Crystal  Symmetry  Case  Functional  Remark  Result
KPbPmBr6 (potassium lead promethium bromide)  P-31c  -  r2SCAN+rVV10  4f levels left out  energy above the ground-state hull 50 meV/atom; theoretical density 4.28 g cm⁻³; DFT+SOC formation energy -1.699 eV per atom
MgMo0.1W0.9O4  P2/c  random solid solution  r²SCAN  -  energy of mixing 0.0 meV/atom; regular solution parameter Ω -0.002 eV per shared site; theoretical density 6.67 g cm⁻³; relative excess volume V^E/V_Vegard 0.0 %
TaAu3 intermetallic  Pmmn  -  r²SCAN  -  g(EF) 0.32 per eV per atom
ScZrCu10 intermetallic  Pmmm  -  r²SCAN  -  heat of formation -0.10 eV per atom